Calculated properties

formula  space group  case  functional  remark  result
antimony sulfide  #12  Sb-site Mn, site 4i at 0.25 0 0.68  r²SCAN+rVV10 with HSE06 band edges  -  unpaired electron number in the q = +1 state 3; unpaired electron number in the q = 0 state 4; unpaired electron number in the q = -1 state 5; unpaired electron number in the q = -2 state 4; unpaired electron number in the q = -3 state 5
boron nitride  #216  missing B atom  r²SCAN with HSE06 band edges  further charges may be stable  unpaired electron number in the q = -1 state 2; unpaired electron number in the q = -2 state 1; unpaired electron number in the q = -3 state 0.00
silver metaphosphate  #14  interstitial O  r²SCAN with HSE06 band edges  further charges may be stable  unpaired electron number in the q = 0 state 0.00; unpaired electron number in the q = -1 state 1; unpaired electron number in the q = -2 state 0.00
PdGeS3  #12  Ge-site Al  r²SCAN+rVV10 with HSE06 band edges  -  unpaired electron number in the q = 0 state 1; unpaired electron number in the q = -1 state 0.00
Hf3Y4O12  #2  O-site N, site 2i at 0.48 0.12 0.41  r²SCAN with HSE06 band edges  -  unpaired electron number in the q = +3 state 0.00; unpaired electron number in the q = +2 state 1; unpaired electron number in the q = +1 state 0.00; unpaired electron number in the q = 0 state 1; unpaired electron number in the q = -1 state 0.00
Bi3TeO9B  #173  missing Bi atom  r²SCAN with HSE06 band edges  further charges may be stable  unpaired electron number in the q = +1 state 0.00; unpaired electron number in the q = -2 state 1; unpaired electron number in the q = -3 state 0.00
YCaLiBr6  #163  Y-site Mg  r²SCAN+rVV10 with HSE06 band edges  further charges may be stable  unpaired electron number in the q = 0 state 1; unpaired electron number in the q = -1 state 0.00
tetragonal strontium magnesium tungstate  -  missing Sr atom  r²SCAN with HSE06 band edges  further charges may be stable  unpaired electron number in the q = +2 state 0.00; unpaired electron number in the q = -1 state 1; unpaired electron number in the q = -2 state 0.00